Calculated properties

bismuth(III) selenide (Bi2Se3) (space group C2/m), Sn replacing Bi (Sn_Bi), Wyckoff 4i, x = 0.02, y = 0, z = 0.29, growth conditions giving the defect its lowest formation energy / r2SCAN+rVV10 with HSE06 band edges (remark: further charges may be stable) / formation energy at the VBM for charge state +1: 0.61 eV / formation energy at the VBM for charge state 0: 1.19 eV / formation energy at the VBM for charge state -1: 1.70 eV
InSbS (space group C2/m), F replacing S (F_S), under the most favorable growth conditions for the defect / r2SCAN+rVV10 with HSE06 band edges (remark: further charges may be stable) / formation energy at the VBM for charge state +1: 0.45 eV / formation energy at the VBM for charge state 0: 1.35 eV / formation energy at the VBM for charge state -1: 2.21 eV / formation energy at the VBM for charge state -2: 4.02 eV / formation energy at the VBM for charge state -3: 5.34 eV
ordered CuIn0.5Al0.5S2 (space group I-4), In-on-Cu antisite (In_Cu), 2c position, (x, y, z) = (0, 0.5, 0.25), growth chemical potentials minimizing the defect's E_form / r2SCAN with HSE06 band edges / formation energy at the VBM for charge state +2: -0.82 eV / formation energy at the VBM for charge state 0: 1.91 eV / formation energy at the VBM for charge state -1: 4.23 eV / formation energy at the VBM for charge state -2: 6.54 eV
Ag6Mo10O33 (space group P-1), Mo vacancy (V_Mo), Wyckoff 2i, x = 0.18, y = -0.0, z = 0.68, at equilibrium with the decomposition phases / r2SCAN with HSE06 band edges (remark: further charges may be stable) / formation energy at the VBM for charge state 0: 5.89 eV / formation energy at the VBM for charge state -1: 6.50 eV / formation energy at the VBM for charge state -2: 7.33 eV / formation energy at the VBM for charge state -3: 9.45 eV / formation energy at the VBM for charge state -4: 11.86 eV / formation energy at the VBM for charge state -5: 14.91 eV
PdGeS3 (space group C2/m), Cr replacing Pd (Cr_Pd), under the most favorable growth conditions for the defect / r2SCAN+rVV10 with HSE06 band edges (remark: further charges may be stable) / formation energy at the VBM for charge state +1: 0.60 eV / formation energy at the VBM for charge state 0: 0.83 eV
CdSiAsP (space group Cc), C replacing As (C_As), under the most favorable growth conditions for the defect / r2SCAN with HSE06 band edges / formation energy at the VBM for charge state 0: 3.00 eV / formation energy at the VBM for charge state -1: 3.02 eV
TaVO5 (space group P21/c), F on O's site, site 4e at 0.01 0.52 0.26, in the growth that favours it most / r2SCAN with HSE06 band edges (remark: further charges may be stable) / formation energy at the VBM for charge state +1: -2.65 eV / formation energy at the VBM for charge state 0: 0.51 eV
Cu2BeSiSe4 (space group I-42m), Be vacancy, in the growth that favours it most / r2SCAN with HSE06 band edges (remark: further charges may be stable) / formation energy at the VBM for charge state -2: 1.66 eV